| Crystal | Case | Functional | Thermoelectric power for 10²¹ holes/cm³ at 600 K assuming a constant relaxation time [μV/K] | Hole transport effective mass at 600 K and a carrier density of 10²¹ cm⁻³ [m_e] | Hole complexity factor at 600 K and p = 10²¹ cm⁻³ | Maximum p-type power factor at 600 K (τ = 10 fs) [μW/(cm K²)] | (S²σ)_max for hole doping along the highest-PF axis (CRTA, τ = 10 fs, T = 600 K) [μW/(cm K²)] | Thermoelectric power factor (PF) anisotropy ratio, best/worst axis, with hole doping optimised for the best axis (T = 600 K) |
|---|---|---|---|---|---|---|---|---|
| dimorphite (tetraarsenic trisulfide) | temperature: 600, bands: hse06, doping: 21 | Boltzmann transport at a constant relaxation time (r²SCAN's bands fitted to HSE06's, with spin-orbit coupling) | 207 | 5.06 | 1.0 | 24.0 | 43.8 | 11.8 |